Computed values

Formula, Space group, Method, "E_inv (r2SCAN, negative for inverted bands) [eV]"
MgNb2N3, P6_3/mcm, r2SCAN with spin-orbit coupling, -0.35